First-principles data

amorphous (Ta2O5)0.408(PbO)0.592
functional: r2SCAN+rVV10
remark: a learned potential made the glass; this method failed its lab check; its conductivities tend to be low
Allen–Feldman thermal conductivity κAF at 300 K: 0.491 W/mK
thermal diffusivity α at 300 K: 0.239 mm²/s

amorphous In2O3–SnO2–ZnO (37 mol% In2O3, 41.1 mol% SnO2, 21.9 mol% ZnO)
functional: r2SCAN+rVV10
remark: a learned potential made the glass; this method failed its lab check; its conductivities tend to be low
Allen–Feldman thermal conductivity κAF at 300 K: 0.798 W/mK
thermal diffusivity α at 300 K: 0.320 mm²/s

amorphous (Al2O3)0.408(SiO2)0.394(CaO)0.197
functional: r2SCAN+rVV10
remark: a learned potential made the glass; this method failed its lab check; its conductivities tend to be low
Allen–Feldman thermal conductivity κAF at 300 K: 1.07 W/mK
thermal diffusivity α at 300 K: 0.500 mm²/s

amorphous C54Si22N14O10 at 2.592 g/cm³
functional: r2SCAN+rVV10
remark: a learned potential made the glass; this method failed its lab check; its conductivities tend to be low
Allen–Feldman thermal conductivity κAF at 300 K: 1.27 W/mK
thermal diffusivity α at 300 K: 0.662 mm²/s

amorphous (ZnO)0.76(HfO2)0.198(In2O3)0.042
functional: r2SCAN+rVV10
remark: a learned potential made the glass; this method failed its lab check; its conductivities tend to be low
Allen–Feldman thermal conductivity κAF at 300 K: 0.753 W/mK
thermal diffusivity α at 300 K: 0.283 mm²/s

amorphous (ZnO)0.503(GeO2)0.299(In2O3)0.102(Al2O3)0.096
functional: r2SCAN+rVV10
remark: a learned potential made the glass; this method failed its lab check; its conductivities tend to be low
Allen–Feldman thermal conductivity κAF at 300 K: 0.725 W/mK
thermal diffusivity α at 300 K: 0.290 mm²/s

amorphous Hf89Ba11 oxide
functional: r2SCAN+rVV10
remark: a learned potential made the glass; this method failed its lab check; its conductivities tend to be low
Allen–Feldman thermal conductivity κAF at 300 K: 0.743 W/mK
thermal diffusivity α at 300 K: 0.313 mm²/s

a-In2O3-HfO2-ZnO (molar ratio 49.3:41.8:9)
functional: r2SCAN+rVV10
remark: a learned potential made the glass; this method failed its lab check; its conductivities tend to be low
Allen–Feldman thermal conductivity κAF at 300 K: 0.789 W/mK
thermal diffusivity α at 300 K: 0.316 mm²/s

amorphous Hf0.74Si0.26O1.69N0.21
functional: r2SCAN+rVV10
remark: a learned potential made the glass; this method failed its lab check; its conductivities tend to be low
Allen–Feldman thermal conductivity κAF at 300 K: 0.682 W/mK
thermal diffusivity α at 300 K: 0.297 mm²/s

amorphous Ge39Sb23S38 (at.%)
functional: r2SCAN+rVV10
remark: a learned potential made the glass; this method failed its lab check; its conductivities tend to be low
Allen–Feldman thermal conductivity κAF at 300 K: 0.200 W/mK
thermal diffusivity α at 300 K: 0.135 mm²/s

amorphous Al77Ti23 oxide
functional: r2SCAN+rVV10
remark: a learned potential made the glass; this method failed its lab check; its conductivities tend to be low
Allen–Feldman thermal conductivity κAF at 300 K: 1.43 W/mK
thermal diffusivity α at 300 K: 0.565 mm²/s

amorphous Ge21Sb39Se40 (at.%)
functional: r2SCAN+rVV10
remark: a learned potential made the glass; this method failed its lab check; its conductivities tend to be low
Allen–Feldman thermal conductivity κAF at 300 K: 0.161 W/mK
thermal diffusivity α at 300 K: 0.118 mm²/s

amorphous SnO2-ZnO (molar ratio 80:20)
functional: r2SCAN+rVV10
remark: a learned potential made the glass; this method failed its lab check; its conductivities tend to be low
Allen–Feldman thermal conductivity κAF at 300 K: 0.817 W/mK
thermal diffusivity α at 300 K: 0.325 mm²/s

amorphous (SnO2)0.558(Ga2O3)0.212(ZnO)0.23
functional: r2SCAN+rVV10
remark: a learned potential made the glass; this method failed its lab check; its conductivities tend to be low
Allen–Feldman thermal conductivity κAF at 300 K: 0.856 W/mK
thermal diffusivity α at 300 K: 0.333 mm²/s

amorphous (Nb2O5)0.235(TiO2)0.346(WO3)0.222(ZrO2)0.198
functional: r2SCAN+rVV10
remark: a learned potential made the glass; this method failed its lab check; its conductivities tend to be low
Allen–Feldman thermal conductivity κAF at 300 K: 0.742 W/mK
thermal diffusivity α at 300 K: 0.345 mm²/s